cesium lithium gallium fluoride Cs2LiGaF6 (P-3m1) / r²SCAN / formation energy per atom: -3.08 eV/atom